Calculated properties

With r2SCAN with HSE06 band edges, we obtain for the H_{i} defect in Dy2OS2 (Pnma) (in the growth regime where the defect forms most readily) a formation energy for E_F in the middle of the band gap of 1.38 eV. Calculations on the Sr_{Ag} defect in Ag3AuSeS (I213) (12b lattice site, (x, y, z) = (0.86, 0, 0.25), growth limit where this defect forms most easily) with r2SCAN with HSE06 band edges yield a formation energy for E_F in the middle of the band gap of 0.92 eV. Calculations on the F_{S} defect in YMgInS4 (Imma) (8i, frac. coords. 0.24 0.25 0.01, growth conditions minimizing the defect's E_form) with r2SCAN with HSE06 band edges yield a formation energy for E_F in the middle of the band gap of 0.16 eV. With r2SCAN with HSE06 band edges, we obtain for the As_{S} defect in strontium trisulfide (P-421m) (2c site (0, 0.5, 0.19), most favorable growth conditions for this defect) (remark: further charges may be stable) a formation energy for E_F in the middle of the band gap of 1.04 eV. With r2SCAN with HSE06 band edges, we obtain for the Si_{Al} defect in Al4C2SeS (I-4) (in the growth regime where the defect forms most readily) a formation energy for E_F in the middle of the band gap of 0.49 eV. With r2SCAN with HSE06 band edges, we obtain for the Li_{Sr} defect in BaSr4Au2O8 (I4/mmm) (in the growth regime where the defect forms most readily) (remark: further charges may be stable) a formation energy for E_F in the middle of the band gap of 0.97 eV. With r2SCAN with HSE06 band edges, we obtain for the V_{Sr} defect in Ruddlesden–Popper Sr3Ti2O7 (4e site at (0, 0, 0.18), most favorable growth conditions for the defect) a formation energy for E_F in the middle of the band gap of 1.70 eV. Calculations on the C_{B} defect in YWB4 (Pbam) (Wyck. 4h, x/a = 0.13, y/b = 0.97, z/c = 0.5, allowed chemical potentials that minimize the defect's E_f) with r2SCAN with HSE06 band edges yield a formation energy for E_F in the middle of the band gap of 0.83 eV. With r2SCAN+rVV10 with HSE06 band edges, we obtain for the H_{i} defect in MgCdTeSe (R3m) (in the growth regime where the defect forms most readily) a formation energy for E_F in the middle of the band gap of 1.88 eV. With r2SCAN with HSE06 band edges, we obtain for O vacancy in La2Ti2O7 (P21) (site 2a at 0.4 0.76 0.06, in the growth that favours it most) (remark: further charges may be stable) a formation energy for E_F in the middle of the band gap of -1.48 eV. Calculations on the Mg_{Be} defect in MgBeSe2 (I-42d) (in the growth regime where the defect forms most readily) with r2SCAN with HSE06 band edges yield a formation energy for E_F in the middle of the band gap of 0.18 eV. With r2SCAN with HSE06 band edges, we obtain for the As_{P} defect in BaCuSi2P3 (P21/m) (defect at 4f (0.38, 0.55, 0.25), synthesis conditions under which it forms most readily) a formation energy for E_F in the middle of the band gap of 0.08 eV. With r2SCAN with HSE06 band edges, we obtain for the Si_{Ga} defect in Pr4Ga2O9 (P21/c) (4e site at (0.28, 0.69, 0.87), most favorable growth conditions for the defect) a formation energy for E_F in the middle of the band gap of -0.96 eV. Calculations on the V_{P} defect in ordered Ga0.5Al0.5P (P-4m2) (in the growth regime where the defect forms most readily) with r2SCAN with HSE06 band edges (remark: further charges may be stable) yield a formation energy for E_F in the middle of the band gap of 2.84 eV. With r2SCAN with HSE06 band edges, we obtain for the V_{Se} defect in AgAlSeS (Cc) (in the growth regime where the defect forms most readily) a formation energy for E_F in the middle of the band gap of 2.14 eV. Calculations on the Cu_{In} defect in CuInZrSe3 (Cmcm) (in the growth regime where the defect forms most readily) with r2SCAN with HSE06 band edges yield a formation energy for E_F in the middle of the band gap of 0.26 eV.